Compound  Space group  Case  Method  Result
YAlO3  Imma  (100) surface  DFT-r2SCAN  surface energy σ 1.76 J/m^2
InBN2  P-4m2  -2% biaxial strain in the (001) plane  PET-OMat-S (machine-learned potential)  atomic volume 9.9 Å^3/atom
NiCuZn2  Fm-3m  -  DFT-r2SCAN  net magnetic moment μ 0.00 Bohr magnetons per atom
V5Ni4Si4  I4/m  -  DFT-PBE  net magnetic moment μ 0.00 Bohr magnetons per atom